Calculated properties

Ba4PdBi8 (No. 25)
functional: r2SCAN+rVV10
⟨q_Bader⟩(Ba): 1.23 e
⟨q_Bader⟩(Pd): -0.62 e
⟨q_Bader⟩(Bi): -0.54 e